{"formula": "Ce2PdS4", "sg": "Fdd2, #43", "xc": "DFT-r2SCAN", "hole effective mass along the a axis [m_0]": 3.0, "effective mass of holes in the c direction [m_0]": 3.9, "hole eff. mass (b direction) [m_0]": 3.9}
{"formula": "Sr2SbF", "sg": "Pmmn, #59", "xc": "DFT-r2SCAN", "total magnetic moment per atom [μB per atom]": 0.00}
{"formula": "Cu2Ag", "sg": "I4/mmm, #139", "xc": "DFT-r2SCAN", "enthalpy of formation [eV atom⁻¹]": 0.05}
{"formula": "BaCu2Ga", "sg": "R-3m", "case": "(10-14) surface, ending in Cu over BaGa", "xc": "DFT-r2SCAN", "specific surface energy [J/m²]": 0.79}
{"formula": "ordered Mg0.5Cd0.5O", "sg": "R-3m, #166", "case": "Li replacing Cd", "xc": "r²SCAN with HSE06 band edges", "number of unpaired electrons (q = +1)": 0.00, "number of unpaired electrons (q = 0)": 1, "number of unpaired electrons (q = -1)": 0.00}
{"formula": "ZrCuSi2", "sg": "P4/nmm, #129", "xc": "DFT-r2SCAN", "Wulff-averaged surface energy [J/m²]": 1.64, "relative area of the most exposed facet family in the Wulff construction [%]": 40, "Wulff shape flatness": 1, "elongation of the equilibrium morphology": 1.14, "Wulff shape sphericity Ψ": 0.94, "E_f of a 5 nm nanoparticle [eV atom⁻¹]": -0.335}
{"formula": "BiInTeS2", "sg": "P2_1/m, #11", "case": "N replacing Te, at the chemical potential limit most favorable to the defect", "xc": "r²SCAN+rVV10 with HSE06 band edges", "defect formation energy at the valence band maximum (q = +1) [eV]": 2.98, "defect formation energy at the valence band maximum (q = -1) [eV]": 3.87}
{"formula": "NiRuAl2", "sg": "P4/mmm", "xc": "DFT-r2SCAN", "worst-axis ρ0λ [×10⁻¹⁶ Ω m²]": 18.7}
{"formula": "ZnScGaO4", "sg": "P4122", "xc": "r²SCAN, Reuss's bound at 300 K", "r2SCAN Reuss-averaged bulk modulus at 300 K [GPa]": 172.1}
{"formula": "Ca2ZrO4", "sg": "Pbam, #55", "case": "(010) slab, 19.6 Å thick", "xc": "SCAN+rVV10", "surface electron affinity [eV]": 1.26}
{"formula": "PtPdSi2", "sg": "P2_1/m, #11", "case": "(100) plane strained biaxially by -2%", "xc": "MACE-MPA-0 (machine-learned potential)", "atomic volume [Å³ per atom]": 14.7}
{"formula": "YTa2Si2C", "sg": "P4/mmm", "xc": "rSCAN", "atomic volume [Å³ per atom]": 16.8}
{"formula": "LiCdBi", "sg": "F-43m, #216", "xc": "PET-OMAD-S (machine-learned potential)", "enthalpy of formation [eV atom⁻¹]": -0.26}
{"formula": "Sn2Ta2O7", "sg": "Fd-3m, #227", "xc": "r²SCAN+rVV10", "computed Eg [eV]": 1.62}
{"formula": "BaRuIn4", "sg": "Pmma, #51", "xc": "DFT-r2SCAN", "DOS at the Fermi level [per eV per atom]": 0.59}
{"formula": "h-BN", "sg": "P63/mmc", "case": "C on N's site next to a vacancy of B", "xc": "DFT-HSE06", "remark": "C_N–v_B(-3) may not be converged; C_N–v_B can rearrange into a lower defect; v_B(-3) may not be converged; v_B can rearrange into a lower defect", "complex binding energy (EF at the CBM, > 0 is attractive) [eV]": -1.74}
{"formula": "RbAgTe", "sg": "P63/mmc", "xc": "DFT-PBEsol", "softest optical mode frequency at q = 0 (negative if unstable) [1/cm]": 34.87}
{"formula": "RbErO2", "sg": "R-3m", "case": "electrons", "xc": "DFT-HSE06", "thermoelectric power (TEP) at 600 K with doping of 1e+18 per cubic centimetre [uV/K]": -615, "thermoelectric power (TEP) at 600 K with doping of 1e+19 per cubic centimetre [uV/K]": -418, "thermoelectric power (TEP) at 600 K with doping of 1e+20 per cubic centimetre [uV/K]": -226, "thermoelectric power (TEP) at 600 K with doping of 1e+21 per cubic centimetre [uV/K]": -80}
{"formula": "TbNiC2", "sg": "Amm2", "xc": "DFT-r2SCAN", "DOS at the Fermi level [per eV per atom]": 0.28}
{"formula": "CaCO3·6H2O", "sg": "C2/c, #15", "xc": "r²SCAN+rVV10", "hydrostatic pressure coefficient of the energy gap [meV/GPa]": 173, "computed volumetric deformation potential of the energy gap [eV]": -6.55, "computed change in the smallest direct energy gap per unit volumetric strain [eV]": -6.69, "inverse volume compressibility [GPa]": 37.8}
{"formula": "ordered Ga0.5Al0.5N", "sg": "Pna2_1, #33", "xc": "r²SCAN with the gap of HSE06, with independent particles", "film extinction coefficient at 193 nm": 0.27, "film n at 193 nm": 2.67}
{"formula": "Cr2(PO4)3", "sg": "P2_1/c, #14", "xc": "r²SCAN+U", "total magnetic moment per atom [μB per atom]": 0.18}
{"formula": "Rh2CrSi", "sg": "Cmcm", "xc": "DFT-r2SCAN", "total magnetic moment per atom [μB per atom]": 0.00}
{"formula": "Ni2PtAl3", "sg": "P-3m1, #164", "xc": "DFT-r2SCAN", "enthalpy of formation [eV atom⁻¹]": -0.79}